Crystal & Space group & Functional & Result \\
\hline
CsRb$_{2}$CaBr$_{5}$ & #71 & r2SCAN+rVV10 & cell volume V (Z = 2) 711.7 Å³; volume per atom 39.54 Å³ \\
HfTa$_{2}$W$_{4}$ & #146 & r2SCAN meta-GGA & volume of the conventional unit cell (hexagonal axes) 2249 Å³; number of formula units Z 18 \\
TaZrCo$_{4}$Mo$_{2}$ & #115 & PET-OMat-S (machine-learned potential) & cell volume 111.5 Å³; number of formula units Z 1; volume per atom 13.93 Å³ \\
Cu3Ga & Fm-3m & HISS & unit cell volume (Z = 4) 200.1 Å³ \\
AuAg$_{2}$In$_{2}$ & #41 & MS2 & cell volume V (Z = 4) 409.9 Å³ \\
Fe$_{2}$Ni & #139 & GGA-PBEsol & cell volume 65.25 Å³; number of formula units Z 2 \\
Nb$_{3}$Al$_{2}$C & #213 & r2SCAN meta-GGA & cell volume 357.1 Å³; number of atoms in the cell 24; volume per atom 14.88 Å³ \\
In$_{2}$Ti$_{5}$N$_{3}$ & #166 & r2SCAN meta-GGA & cell volume (hexagonal axes) 399.6 Å³; number of atoms in the cell 30 \\
NbN & #109 & SevenNet-l3i5 (machine-learned potential) & unit-cell volume (Z = 4) 88.60 Å³ \\
PdAuAl$_{2}$ & #164 & EAM (force field) & unit cell volume (Z = 1) 75.56 Å³ \\
Mn$_{3}$B$_{4}$ & #71 & BEEF-vdW & cell volume 112.4 Å³; number of atoms in the cell 14 \\
Sc$_{4}$AsS$_{3}$ & #139 & r2SCAN meta-GGA & conventional cell volume (Z = 2) 294.7 Å³; volume per atom 18.42 Å³ \\
MoIr$_{2}$ & #62 & r2SCAN meta-GGA & unit cell volume 174.4 Å³; number of atoms in the cell 12; volume per atom 14.53 Å³ \\
La$_{2}$Ni$_{2}$Au & #65 & r2SCAN meta-GGA & volume of the conventional unit cell 213.9 Å³; number of atoms in the cell 10 \\
Pb$_{2}$ZrNbO$_{6}$ & #25 & GGA-PBE & unit cell volume (10 atoms) 143.7 Å³ \\
MoPt$_{3}$ & #139 & SevenNet-0 (machine-learned potential) & unit cell volume (8 atoms) 125.1 Å³ \\